Calculated properties

Cu$_{2}$NF (P-4m2, no. 115) | DFT (PBEsol) | cell volume V (Z = 1) 45.81 Å³ | volume per atom 11.45 Å³
Zn$_{3}$STe$_{2}$ (Imm2, no. 44) | HISS | unit cell volume (12 atoms) 302.8 Å³
Ba$_{2}$Ag$_{4}$In$_{3}$Sn (P-4m2, no. 115) | r2SCAN meta-GGA | unit cell volume 270.1 Å³ | number of atoms in the cell 10
Zr2CN (R-3m) | DFT (PBE) | unit cell volume (hexagonal axes) 151.4 Å³ | number of formula units Z 3 | volume per atom 12.62 Å³
Mo$_{4}$SnPN$_{2}$ (P-6m2, no. 187) | r2SCAN meta-GGA | cell volume (Z = 1) 111.9 Å³
Au3Sn2Cu2Al2 (P3m1) | DFT (PBEsol) | cell volume V 164.2 Å³ | number of formula units Z 1 | volume per atom 18.24 Å³
Mn$_{2}$NiPdAl$_{4}$ (Pmmm, no. 47) | MACE-MPA-0 (machine-learned potential) | volume of the conventional unit cell 210.4 Å³ | number of formula units Z 2
RuAuO$_{3}$ (Pmmm, no. 47) | HSE06 hybrid DFT | unit cell volume (Z = 1) 58.74 Å³
Mo$_{3}$AgS$_{3}$ (P6$_{3}$/m, no. 176) | DFT-LDA | unit cell volume (14 atoms) 232.5 Å³
disodium trititanate (P2$_{1}$/m, no. 11) | optB88-vdW | unit-cell volume 292.6 Å³ | number of formula units Z 2
Ba$_{2}$Au$_{7}$Ga$_{12}$ (P-3, no. 147) | r2SCAN meta-GGA | unit cell volume (Z = 1) 424.4 Å³
KPt$_{2}$In$_{5}$ (Immm, no. 71) | r2SCAN meta-GGA | volume of the conventional unit cell 390.7 Å³ | number of atoms in the cell 16 | volume per atom 24.42 Å³
CaZn$_{7}$O$_{8}$ (P3m1, no. 156) | r2SCAN meta-GGA | volume of the conventional unit cell 198.2 Å³ | number of atoms in the cell 16
GeSi3 (I-42d) | HSE06+D3 | unit-cell volume 321.9 Å³ | number of formula units Z 4
Ca$_{4}$AsI$_{5}$ (I4/mmm, no. 139) | PBE+D3(BJ) | cell volume (Z = 2) 780.9 Å³
RuAg2SbO6 (C2, monoclinic) | r2SCAN meta-GGA | cell volume V 272.6 Å³ | number of atoms in the cell 20